First-principles data

crystal	space group	method	result
RuScYO6	No. 163	r²SCAN	field gradient Vzz (Ru) 5.44 ×10²¹ V/m²; field gradient's asymmetry (Ru) 0.00; quadrupole coupling size (Ru) 60.5 MHz; highest NQR line (Ru) 18.1 MHz; field gradient Vzz (O) 4.72 ×10²¹ V/m²; field gradient's asymmetry (O) 0.46
Zn6CaSr2	No. 191	r²SCAN	plasma frequency 5.76 eV; rms Fermi velocity 6.91 ×10⁵ m/s; resistivity times mean free path 11.2 ×10⁻¹⁶ Ω m²; lowest plasma frequency 5.43 eV; highest plasma frequency 5.91 eV; resistivity times mean free path along best axis 10.9 ×10⁻¹⁶ Ω m²